Crystal, Symmetry, Case, Method, Remark, Result
GeSb2Te4 (GST124), -, "silicon replacing antimony (Si_Sb) (site 2 of 2) in a sheet, 25% Si", GGA-PBEsol, -, separation of the outermost nuclei along the surface normal 10.92 Å; avg. dopant–NN distance (6 neighbors) 2.857 Å; relative change in area per atom -3.888 %
ZrNCl (zirconium nitride chloride), -, "neutral zirconium vacancy (V_Zr) in a sheet, 24-atom cell", GGA-PBEsol, -, separation of the outermost nuclei along the surface normal 6.255 Å; mean outward NN displacement Δr around the defect 0.123 Å; largest displacement magnitude among host-lattice atoms 0.156 Å
CdCl2 (cadmium chloride), P-4m2, "sheet, 2 layers", r2SCAN+D3(BJ), doubtful: the cell may not be fully relaxed, separation of the outermost nuclei along the surface normal 8.293 Å; mean interlayer spacing ⟨d⟩ 5.345 Å
GaS (gallium(II) sulfide), -, sheet, GGA-PBEsol, -, separation of the outermost nuclei along the surface normal 4.615 Å; lattice parameter a 3.561 Å